Calculated properties

Formula	Space group	Theory	Result
Mg2C3	C2/m	r²SCAN	cell volume 108.4 Å³; number of formula units Z 2
CsCl-type RuSc	-	vdW-DF3-opt2	cell volume (Z = 1) 32.20 Å³
Ga2Ni2Si	C2/m	HSE	cell volume (Z = 2) 130.4 Å³
AlNbO4	C2/c	r2SCAN+rVV10	cell volume 225.5 Å³; number of formula units Z 4